Computed values

Ba3CaFe2S9 (P3m1)
functional: PBEsol
remark: not the ground state
total magnetic moment: 0.01 μB/formula unit